First-principles data

* K2NpBr4Cl2 (C2/m, No. 12): r2SCAN+U cell volume V (18 atoms) 621.2 Å³
* Ta3Mo5 (Pmmm, No. 47): DFT (PBEsol) cell volume V 128.8 Å³, number of formula units Z 1